First-principles data

At the r²SCAN level, a (010)-oriented surface of strontium gold tantalum oxide Sr<sub>2</sub>AuTaO<sub>6</sub> (#11) shows a specific surface energy of 1.1 J/m^2.
According to r²SCAN, a (131)-oriented surface of zirconium tantalum carbide Zr<sub>2</sub>TaC<sub>2</sub> (#15) has a specific surface energy of 2.0 J/m^2.
At the r²SCAN level, a (10-10)-oriented surface of wurtzite GaSb (#186) shows a specific surface energy of 0.5 J/m^2.
According to HSEsol, a (11-20)-oriented surface of hafnium titanium nitride HfTiN (#156) (6.2 Å thick layer) (remark: doubtful: it includes the strain energy of another functional's geometry) has a specific surface energy of 2.6 J/m^2.
According to r²SCAN+rVV10, a (101)-oriented surface of CsCOF<sub>3</sub> (#14) has a specific surface energy of 0.2 J/m^2.
At the r²SCAN level, the (100) surface of Ba3Mg7In4 (C2/m) (ending in Ba over Mg) shows a specific surface energy of 0.6 J/m^2.
According to r²SCAN+U, a (001)-oriented surface of orthorhombic YFeO<sub>3</sub> (#62) (terminated by 2 O over O) has a specific surface energy of 1.5 J/m^2.
According to r²SCAN, a (130)-oriented surface of Cr-Re compound Cr<sub>4</sub>Re (#87) has a specific surface energy of 2.8 J/m^2.
At the r²SCAN level, a (103)-oriented surface of Ti<sub>4</sub>CN (#74) shows a specific surface energy of 2.4 J/m^2.
At the r²SCAN level, a (102)-oriented surface of Fe-Pd-Au compound FePd<sub>6</sub>Au (#141) shows a specific surface energy of 1.4 J/m^2.
According to r²SCAN, a (10-12)-oriented surface of C14 MgIr<sub>2</sub> (terminated by Mg over 2 Ir, Mg and Ir) has a specific surface energy of 1.9 J/m^2.
At the MACE-MPA-0 (machine-learned potential) level, a (100)-oriented surface of Ca-Mg-In compound CaMgIn (#129) (13.3 Å thick layer) shows a specific surface energy of 0.7 J/m^2.
According to r²SCAN, a (010)-oriented surface of zirconium titanium oxide ZrTi<sub>2</sub>O<sub>6</sub> (#8) (terminated by ZrTi<sub>2</sub>O<sub>6</sub> over ZrTi<sub>2</sub>O<sub>6</sub>) has a specific surface energy of 1.0 J/m^2.
According to r²SCAN+rVV10, a (100)-oriented surface of scandium manganese ruthenium silicide ScMnRuSi<sub>2</sub> (#119) (3.9 Å thick layer) (remark: doubtful: it includes the strain energy of another functional's geometry) has a specific surface energy of 2.2 J/m^2.
At the r²SCAN level, a (010)-oriented surface of wurtzstannite Cu<sub>2</sub>HgGeS<sub>4</sub> (terminated by 2 S over 2 Cu) shows a specific surface energy of 0.2 J/m^2.
At the r²SCAN level, a (100)-oriented surface of ZrNbNO<sub>3</sub> (#4) (10.0 Å thick layer) shows a specific surface energy of 1.4 J/m^2.
According to r²SCAN+rVV10, a (10-13)-oriented surface of magnesium manganese cobalt germanide MgMnCo<sub>3</sub>Ge (#186) has a specific surface energy of 2.0 J/m^2.